Simulation summary

crystal; space group; case; method; remark; result
Nb₂CuCS₂; P3m1, No. 156; -; DFT (r2SCAN); -; energy of formation -0.89 eV/atom
MnInGaS₄; R3m, No. 160; -; r2SCAN+rVV10; -; bulk modulus 48 GPa
AlTe; R3m; (11-20) surface; r2SCAN+D4; -; surface energy 0.66 J/m2
MnFe₂Cd; P4/mmm, No. 123; -; DFT (r2SCAN); -; bulk modulus 98 GPa
Sc₂Pd₄Al₃; Cmce, No. 64; -; DFT (r2SCAN); -; states at the Fermi level 0.50 per eV per atom
BaAlRuO₆; P312, No. 149; -; DFT (r2SCAN); -; mean spins with what they induce (Ru) 1 μB
a-Ge₁₉Se₈₁; -; -; r2SCAN+rVV10; a learned potential made the glass; "harmonic heat capacity (500 K) 0.314 J/(g K); harmonic heat capacity (600 K) 0.316 J/(g K)"
YAgOTe; P4/nmm, No. 129; electrons; HSE06 with spin–orbit coupling; -; highest power factor over relaxation time (with a coefficient of at least 100 microvolt per K, 300 K) 23 ×10¹⁰ W/(m K² s)
Ni₄Cu; Immm, No. 71; -; DFT (r2SCAN); -; "colour CIELAB (L*) 86; colour CIELAB (a*) 0.00; colour CIELAB (b*) 1; colour CIELAB (C*) 1"
Zr₅Te₄ (110) on a ZrGe₂ (001) substrate; -; -; r2SCAN+rVV10; -; "work of separation 1.71 J/m²; shortest distance across 2.74 Å; contact potential -0.73 eV"
SbNH₃F₆; C2/c, No. 15; -; hybrid DFT (HSE06); -; "theoretical least direct gap 7.52 eV; theoretical band gap with spin-orbit coupling 7.48 eV; theoretical least direct gap with spin-orbit coupling 7.53 eV"
chlorspodiosite (Ca₂(PO₄)Cl); -; T = 600 K; DFT (r2SCAN); -; "lattice thermal conductivity (a) 1.4 W/(m K); lattice thermal conductivity (b) 2.2 W/(m K); lattice thermal conductivity (c) 1.5 W/(m K)"